DFT results

Formula & Space group & Functional & Calculated onset above band gap [eV] & Onset of direct absorption at 10 per μm [eV] & Direct absorption at 589 nm [per μm] & Efficiency of an ideal solar cell 0.5 μm thick by direct absorption [%] \\
\hline
TlPdPaSe$_{3}$ & Cmcm & r2SCAN+rVV10 shifted to the HSE06 gap & 0.37 & 1.78 & 18 & 21.9 \\